DFT results

With derived from r2SCAN, and from the RPA on the lowest face (on RPBE's orbitals, with r2SCAN's relaxation), we obtain for Li2 O2 Pt1 (Immm, No. 71) a Griffith toughness by the RPA of 0.42 MPa √m.